| Crystal | Symmetry | Theory | Formation enthalpy [eV atom⁻¹] |
|---|---|---|---|
| SrYAuSe3 | #11 | r2SCAN+rVV10 | -1.70 |
| NaSmSe2 | #166 | r2SCAN+rVV10 | -1.98 |